Computed values

With PET-MAD-S 1.6 (machine-learned potential), we obtain for MgTiPd2 (Cmmm) a unit cell volume of 255.2 Å³ and a number of formula units Z of 4.

Calculations on EuB5O7F3 (Cmc21) with DFT-r2SCAN yield a volume of the conventional unit cell of 702.1 Å³ and a number of atoms in the cell of 64.

Calculations on Pb3HgMgTe5 (R3m) with TPSS yield a unit cell volume (hexagonal axes, Z = 3) of 960.9 Å³.

Calculations on La2GaSn (Amm2) with SevenNet-l3i5 (machine-learned potential) yield a unit cell volume (8 atoms) of 243.8 Å³.

With DFT-PBEsol, we obtain for Li2Cu3Ni3 (Fmmm) a unit cell volume of 346.3 Å³ and a number of formula units Z of 4.

With DFT-PBEsol, we obtain for MgHg3Te4 (P-4m2) a volume of the conventional unit cell of 274.5 Å³, a number of formula units Z of 1 and a volume per atom of 34.31 Å³.

With r2SCAN+rVV10, we obtain for Tl4TeO5 (P2_1) a unit cell volume of 371.2 Å³ and a number of formula units Z of 2.

With DFT-PBEsol, we obtain for Sc2Pd2Sn (R-3m) a volume of the conventional unit cell (hexagonal axes) of 267.2 Å³ and a number of atoms in the cell of 15.

Calculations on Ba2Cu2BiAs (P-6m2) with SevenNet-l3i5 (machine-learned potential) yield a unit cell volume (Z = 4) of 682.1 Å³ and a volume per atom of 28.42 Å³.

With r2SCAN+rVV10, we obtain for antimony selenide (C2/m) a volume of the conventional unit cell of 555.0 Å³ and a number of formula units Z of 4.

Calculations on antiferroelectric orthorhombic lead hafnate with DFT-HSE06 yield a unit-cell volume of 566.0 Å³ and a number of formula units Z of 8.

With DFT-HSE06, we obtain for Mn2FePt9 (P-3m1) a unit cell volume (Z = 1) of 179.2 Å³.